DFT results

SrTa2O6 (P-31m) by B1WC → volume of the conventional unit cell (9 atoms) 128.1 Å³, volume per atom 14.23 Å³
Ca2Ni15Sb2 (R-3m) by r2SCAN → cell volume V (hexagonal axes, 57 atoms) 760.4 Å³
Ca2MnNpO6 (R-3) by r2SCAN+U → cell volume (hexagonal axes) 397.8 Å³, number of atoms in the cell 30
ordered Ti0.5Zr0.5N (P4/mmm) by r2SCAN → conventional cell volume (4 atoms) 43.69 Å³
TiNbCAs (P4/mmm) by AM05 → unit cell volume 55.33 Å³, number of formula units Z 1, volume per atom 13.83 Å³
WSiC2 (P63mc) by PBEsol → volume of the unit cell (Z = 2) 92.43 Å³
CsNa2PO4 (Cmcm) by r2SCAN → volume of the conventional unit cell 521.0 Å³, number of formula units Z 4, volume per atom 16.28 Å³
Ba2Ga3Sn (Pmm2) by PBEsol+D3(BJ) → volume of the conventional unit cell (Z = 1) 168.2 Å³
ordered NbS0.5Se1.5 (P3m1) by PBE+D3(BJ) → unit-cell volume 123.4 Å³, number of atoms in the cell 6
KFeSe2 (C2/c) by PBEsol → unit cell volume 410.0 Å³, number of atoms in the cell 16, volume per atom 25.63 Å³
LuWO4 (P2/c) by BEEF-vdW → cell volume 148.7 Å³, number of formula units Z 2, volume per atom 12.40 Å³
SrSn2Bi (P4/mmm) by PET-MAD-S 1.6 (machine-learned potential) → volume of the conventional unit cell (Z = 1) 119.0 Å³
ScGa3 (P63/mmc) by r2SCAN → volume of the conventional unit cell (8 atoms) 137.1 Å³, volume per atom 17.14 Å³
MgZnIn (F-43m) by HSE12s → volume of the unit cell 268.6 Å³, number of atoms in the cell 12
HfZrAg (P4/nmm) by PBEsol → cell volume (Z = 2) 120.2 Å³
ZrOTe (P-4m2) by PET-MAD-S 1.6 (machine-learned potential) → volume of the unit cell (6 atoms) 147.0 Å³